{"formula": "RbTiSn2Cl8", "sg": "P-1", "xc": "r2SCAN+U+rVV10", "electrons per atom (filled shells, Rb 4p)": 6.0, "band centre from the valence band top (filled shells, Rb 4p) [eV]": -10.19, "electrons per atom (filled shells, Ti 3d)": 2.4, "band centre from the valence band top (filled shells, Ti 3d) [eV]": -2.55, "electrons per atom (filled shells, Sn 5s)": 1.9, "band centre from the valence band top (filled shells, Sn 5s) [eV]": -5.18}
{"formula": "Nb₃In–amorphous HfO₂ interface", "xc": "r²SCAN", "remark": "a learned potential made the glass", "work function of the parted electrode [eV]": 3.935, "unrelaxed work of separation [J/m²]": 1.665}